Computed values

| compound | symmetry | theory | remark | result |
|---|---|---|---|---|
| K2LaBiSe4 | P2/m, monoclinic | r²SCAN | - | volume of the unit cell (Z = 1) 252.1 Å³; volume per atom 31.52 Å³ |
| Cs2TaBr4I2 | I4/mmm, tetragonal | r²SCAN | doubtful: two programs disagree under PBEsol | unit-cell volume (Z = 2) 696.1 Å³ |
| W2Al | P4/nmm | r²SCAN | - | cell volume 93.18 Å³; number of atoms in the cell 6; volume per atom 15.53 Å³ |
| ZrSi7C8 | Pm, monoclinic | GGA-PBEsol | - | volume of the conventional unit cell (16 atoms) 176.1 Å³; volume per atom 11.01 Å³ |
| MnAuGa | P63/mmc, hexagonal | r²SCAN | - | volume of the unit cell 97.80 Å³; number of formula units Z 2; volume per atom 16.30 Å³ |
| Ti3Ni4 | I4/mmm, tetragonal | EAM (force field) | doubtful: it relaxed to a cell whose proportions differ from the given one's by over 8% | unit-cell volume (14 atoms) 192.6 Å³ |
| Mo3Zn3B | Fd-3m, cubic | r²SCAN | - | conventional cell volume 1496 Å³; number of atoms in the cell 112 |
| InGaSe2 | R3m, rhombohedral | PET-OMAD-S+D3(BJ) (machine-learned potential) | - | cell volume (hexagonal axes) 300.2 Å³; number of formula units Z 3 |
| Cd2Re2O7 | Fd-3m, cubic | r2SCAN+D3 | - | volume of the conventional unit cell (Z = 8) 1063 Å³; volume per atom 12.08 Å³ |
| HoPtSi | Pnma, orthorhombic | GGA-PBE | - | volume of the conventional unit cell 223.1 Å³; number of formula units Z 4 |
| titanium orthosilicate | F222, orthorhombic | GGA-PBEsol | - | cell volume V 800.0 Å³; number of atoms in the cell 48 |
| Ag3Pd | Pm-3m, cubic | r²SCAN | - | volume of the conventional unit cell 66.39 Å³; number of formula units Z 1 |
| CoAl3O6 | R3, rhombohedral | r²SCAN | - | unit-cell volume (hexagonal axes) 255.3 Å³; number of formula units Z 3 |
| Ta5Mo3 | P4/mmm, tetragonal | r²SCAN | - | unit-cell volume (Z = 1) 135.7 Å³ |
| Be19CrO20 | P-3m1, trigonal | r2SCAN+U | - | unit cell volume (Z = 2) 564.0 Å³; volume per atom 7.050 Å³ |
| La2S3 | Ia-3 | r2SCAN+rVV10 | - | unit cell volume (80 atoms) 2405 Å³; volume per atom 30.06 Å³ |
| Hf3Sn2C2 | P-3m1 | r²SCAN | - | cell volume V 120.9 Å³; number of atoms in the cell 7; volume per atom 17.27 Å³ |
| TiZn2 | P63/mmc | GGA-PBE | - | volume of the unit cell 182.2 Å³; number of atoms in the cell 12 |
| CaVGe3 | P63/mmc | r²SCAN | - | unit cell volume (10 atoms) 186.2 Å³; volume per atom 18.62 Å³ |
| HgICl | Pmmn, orthorhombic | r2SCAN+D4 | - | volume of the conventional unit cell (Z = 2) 202.1 Å³; volume per atom 33.69 Å³ |
| CoMn2F6 | P42/mnm, tetragonal | r2SCAN+U | - | volume of the conventional unit cell (Z = 2) 228.6 Å³ |
| Ti3GaC | Pmmm, orthorhombic | r²SCAN | - | unit cell volume 71.80 Å³; number of atoms in the cell 5 |
| NbMo3N4 | P-6m2, hexagonal | GGA-PBE | - | volume of the conventional unit cell 164.4 Å³; number of formula units Z 2; volume per atom 10.28 Å³ |
| wurtzite indium monoarsenide | - | GGA-PBE | - | unit cell volume (4 atoms) 119.5 Å³ |
| Fe3CoNi2P3 | Amm2, orthorhombic | PET-OMat-S (machine-learned potential) | - | cell volume (Z = 2) 198.1 Å³ |
| niobium digermanide | Fddd, orthorhombic | r²SCAN | - | unit-cell volume (24 atoms) 391.7 Å³; volume per atom 16.32 Å³ |
| Ti4Be2C5 | R-3m, rhombohedral | r²SCAN | - | volume of the unit cell (hexagonal axes) 311.8 Å³; number of formula units Z 3 |
| CoPtSi4 | R-3m, rhombohedral | MS0 | - | unit-cell volume (hexagonal axes) 254.1 Å³; number of formula units Z 3; volume per atom 14.12 Å³ |
| cesium hexafluorobromate(V) | R-3m, rhombohedral | DFT-LDA | - | volume of the conventional unit cell (hexagonal axes) 371.1 Å³; number of atoms in the cell 24 |
| CsAu | Fm-3m | LC-ωPBE | - | unit cell volume 411.7 Å³; number of atoms in the cell 8; volume per atom 51.47 Å³ |
| SrLa3Te4 | Cmmm, orthorhombic | r²SCAN | - | unit cell volume (16 atoms) 557.6 Å³ |
| zinc-blende boron monophosphide | F-43m, cubic | vdW-DF-C09 | - | unit cell volume 95.20 Å³; number of formula units Z 4; volume per atom 11.90 Å³ |